DFT results

formula	space group	theory	energy above the convex hull [meV atom⁻¹]	cohesive energy per atom [eV per atom]	total density of states (TDOS) at EF [per eV per atom]	unrenormalised electronic heat capacity coefficient [mJ/(mol K²)]	density ρ [g/cm³]
orthorhombic Zn4Sr3Si4	Immm	r²SCAN	9	3.16	0.29	7.5	4.48
rhombohedral Y8CSe3S3	R-3m	r²SCAN	28	5.63	0.43	15.3	5.03